Calculated properties

Sr2PdTiO6 (space group I4/m, no. 87)
functional: r2SCAN with spin–orbit coupling
remark: The undoped crystal's own electrons and holes change the coefficient by 10 μV/K or more up to 10¹⁸ per cm³ at 600 K and up to 10¹⁹ at 900 K, and the second set's often at heavier doping and lower temperature too. Those values, of which some even have their sign reversed, hang on the gap, and on giving electrons and holes the same relaxation time. r2SCAN usually makes a gap too narrow. HSE06 gives these bands a gap of 2.27 eV
intrinsic thermopower at 600 K with a scattering rate proportional to the density of states: -868 uV/K
intrinsic thermopower at 900 K with a scattering rate proportional to the density of states: -596 uV/K

CaNiCu (space group Imma, no. 74)
functional: DFT-r2SCAN
electron-phonon coupling strength: 0.17
percentage of the electron-phonon coupling constant λ from the three lowest branches: 34 %
superconducting transition temperature: 0.00 K
superconducting Tc from anisotropic theory: 0.00 K
phonon-enhanced Sommerfeld coefficient: 2.7 mJ/(K² mol of formula units)
spin-summed Fermi-level DOS: 0.33 per eV per atom